cadmium carbodiimide [C2/m] was studied in r²SCAN, where its unit cell volume equals 106.5 Å³ and its number of atoms in the cell equals 8.

Within r²SCAN, Pd17In4Se4 [I4/m] is found to have a unit cell volume (50 atoms) of 839.0 Å³ and a volume per atom of 16.78 Å³.

Within r²SCAN, lanthanum indium oxide [R3c] is found to have a unit cell volume (hexagonal axes, 30 atoms) of 428.7 Å³.

Y2C [R-3m] was studied in PBE, where its unit cell volume (hexagonal axes) equals 207.2 Å³, its number of formula units Z equals 3 and its volume per atom equals 23.02 Å³.

Within LDA, HfGaZn [Imma] is found to have a unit cell volume of 185.5 Å³ and a number of atoms in the cell of 12.

Within MACE-MPA-0 (machine-learned potential), HfZrTiN3 [C2/m] is found to have a unit cell volume of 269.9 Å³ and a number of atoms in the cell of 24.

Within rVV10, VWO5 [P4/n] is found to have a unit cell volume of 190.1 Å³ and a number of formula units Z of 2.

Sr2VSbO6 [P4/mmm] was studied in PET-OMat-S (machine-learned potential), where its unit cell volume (Z = 1) equals 131.1 Å³.

In2Ga2AsP3 [Pm] was studied in PET-OMat-S (machine-learned potential), where its unit cell volume (8 atoms) equals 194.1 Å³ and its volume per atom equals 24.26 Å³.

α-SnS [Pnma] was studied in rev-vdW-DF2, where its unit cell volume (8 atoms) equals 196.8 Å³.

Sc3Sb2Te [C2/c] was studied in r²SCAN, where its unit cell volume (Z = 4) equals 613.4 Å³.

CaSnO2S [P4mm] was studied in PBEsol, where its unit cell volume equals 84.65 Å³ and its number of formula units Z equals 1.

GaAlAs2 [Pmc21] was studied in HSE12s, where its unit cell volume equals 181.7 Å³ and its number of formula units Z equals 2.

Ta4W2Mo3 [P-3m1] was studied in PET-MAD-S 1.6 (machine-learned potential), where its unit cell volume equals 150.3 Å³ and its number of formula units Z equals 1.

moly disulfide [P21/m] was studied in rev-vdW-DF2, where its unit cell volume (12 atoms) equals 217.1 Å³ and its volume per atom equals 18.09 Å³.

CsLaTe2 [R3m] was studied in r²SCAN, where its unit cell volume (hexagonal axes) equals 528.9 Å³ and its number of formula units Z equals 3.

VTa4HfC6 [P-3m1] was studied in HSE06, where its unit cell volume (Z = 1) equals 130.3 Å³.

Within HSE06, Zr2Ni12Si7 [P-3] is found to have a unit cell volume of 254.5 Å³, a number of formula units Z of 1 and a volume per atom of 12.12 Å³.

Within PBE, Sr2ZrSnO6 [Fm-3m] is found to have a unit cell volume (Z = 4) of 566.4 Å³.

Within LDA, In2AlGaAs3Sb [Pmm2] is found to have a unit cell volume (8 atoms) of 209.3 Å³.

Within r2SCAN+rVV10, LaScTe3 [Pnma] is found to have a unit cell volume (Z = 4) of 603.6 Å³.

Within SevenNet-0 (machine-learned potential), PtNi3Al4 [Cmmm] is found to have a unit cell volume (16 atoms) of 203.4 Å³.

Within r²SCAN, NbGaAl2 [I-4m2] is found to have a unit cell volume of 124.8 Å³ and a number of formula units Z of 2.

Within r²SCAN, tetragonal tungstia [P4/ncc] is found to have a unit cell volume (16 atoms) of 216.6 Å³.

Within PBEsol, AsNO [Cc] is found to have a unit cell volume of 182.7 Å³ and a number of atoms in the cell of 12.

Ca5Mg4Al [P4/mmm] was studied in r²SCAN, where its unit cell volume (10 atoms) equals 300.5 Å³ and its volume per atom equals 30.05 Å³.

MgPd2Zn [Cmmm] was studied in r²SCAN, where its unit cell volume (8 atoms) equals 117.2 Å³.

rock-salt potassium bromide [Fm-3m] was studied in PBE, where its unit cell volume (Z = 4) equals 302.5 Å³ and its volume per atom equals 37.81 Å³.

Within HSE06+D3, strontium hydride iodide [P4/nmm] is found to have a unit cell volume of 161.5 Å³ and a number of formula units Z of 2.

Within r²SCAN, Ba2Sr2NiCrOs2O12 [R-3m] is found to have a unit cell volume (hexagonal axes, 60 atoms) of 743.4 Å³ and a volume per atom of 12.39 Å³.

Tl2SrCl4 [P4/mmm] was studied in r2SCAN+rVV10, where its unit cell volume equals 193.3 Å³ and its number of formula units Z equals 1.

KPb2V3O12 [R-3c] was studied in r2SCAN+U, where its unit cell volume (hexagonal axes, Z = 6) equals 1877 Å³ and its volume per atom equals 17.38 Å³.